Simulation summary

C22H40N14S4 [P-1, #2] by r2SCAN+rVV10 → nearest neighbours (H–N) 1.01 Å, nearest neighbours (C–H) 1.09 Å, nearest neighbours (C–N) 1.33 Å, nearest neighbours (C–S) 1.71 Å
Se2Te [P-3m1, #164] by HSE06 + SOC → undoped conductivity over relaxation time (300 K) 0.055 ×10¹⁸ per Ω m s, undoped conductivity over relaxation time (600 K) 0.77 ×10¹⁸ per Ω m s, undoped conductivity over relaxation time (900 K) 2.4 ×10¹⁸ per Ω m s
ZnCdSe (Zn content 6.25%)/Hg0.25Cd0.3125Mg0.4375Se, (001) orientation, at the in-plane lattice constant of Zn0.125Cd0.875Se by HSE06 + SOC → electron barrier from the first layer into the second 0.112 eV, hole barrier from the first layer into the second 0.177 eV, calculated first layer's gap 1.41 eV, calculated second layer's gap 1.70 eV
IrO6Y2 [P2_1/c, #14], at 300 K by r2SCAN → cubic forces at classical thermal displacements percent of harmonic 16, four phonon percent of heat carrying phonons scattering 6, tunnelling percent of conductivity 9